Computed values

Crystal  Space group  Method  Result
BeTe  P4/nmm, no. 129  r²SCAN  unit cell volume 101.3 Å³; number of atoms in the cell 4; volume per atom 25.33 Å³
Sr2HfSnO6  I4/m, no. 87  MACE-MPA-0+D3(BJ) (machine-learned potential)  unit-cell volume (Z = 2) 270.3 Å³